compound; space group; case; method; result
Pd2PtSe6; C2/m; -; DFT-HSE06; calculated layer band gap 1.28 eV
CaYO(BO3); No. 62; for T = 600 K; DFT-r2SCAN; "cubic forces at classical thermal displacements percent of harmonic 19; four phonon percent of heat carrying phonons scattering 19; tunnelling percent of conductivity 21"
Sc2Zn3; No. 63; -; DFT-r2SCAN; "states at the Fermi level per eV per atom of its element (Sc 3d) 1.01; states at the Fermi level per eV per atom of its element (Zn 3d) 0.013"
ordered Ta2In0.5Ga0.5; No. 12; -; DFT-PBEsol; density of states within about 0.4 eV of the Fermi level 0.779 states/eV per atom
Fe2Rh; Pmma; -; r²SCAN+DMFT at 600 K with a fixed double counting; "magnetic ions' share of the states at the poorer edge of the gap by DMFT, taken as 0 if there is no gap or a wide band sets it 0.00 %; mean lasting moment of the Fe atoms by DMFT 2.41 μB"
Cr3Ge5Se2Te6; No. 8; -; PET-OMat-S (machine-learned potential); "shear modulus (Hill average) 19.00 GPa; Young's modulus (Hill average) 49.27 GPa; Poisson's ratio (Hill average) 0.296; longitudinal speed of sound in a polycrystal 3.318 km/s; transverse speed of sound in a polycrystal 1.784 km/s; elastic Debye temperature 202.6 K"
SrVCoAs2; No. 119; -; DFT-r2SCAN; "colour CIELAB (L*) 67; colour CIELAB (a*) 0.00; colour CIELAB (b*) -2; colour CIELAB (C*) 2"
C16H11F3N2O3; No. 2; -; r²SCAN+rVV10; "mean Bader basin volume (C) 9.7 Å³; mean Bader basin volume (H) 6.2 Å³; mean Bader basin volume (O) 15.1 Å³; mean Bader basin volume (N) 11.0 Å³; mean Bader basin volume (F) 15.4 Å³"
ZnGa2SnN4; No. 121; -; PET-MAD-S 1.6+D3(BJ) (machine-learned potential); volume 12 Å³/atom
Bi4Te2.25Se0.75; No. 166; disordered solid solution; r²SCAN+rVV10; "mixing energy 6.1 meV/atom; interaction parameter 0.076 eV per shared site; density 8.27 g/cm³; volume above Vegard's law 0.9 %"
Pb4SnSTe4; No. 160; -; PET-OMAD-S (machine-learned potential); "shear modulus (Hill average) 20.85 GPa; Young's modulus (Hill average) 53.73 GPa; elastic constant C11 70.35 GPa; elastic constant C12 21.52 GPa; elastic constant C13 36.09 GPa; elastic constant C33 53.40 GPa"
CdI2-type ferrous chloride; -; -; r²SCAN+rVV10; calculated band gap 0.3 eV